hafnium tin oxide (HfSn$_2$O$_6$) (P$\bar{3}$1m) was studied in r²SCAN, where its ε(0) equals 16.

magnesium cadmium zinc selenide (Mg$_2$CdZnSe$_4$) (P$\bar{4}$m2) was studied in r²SCAN, where its ε(0) equals 8.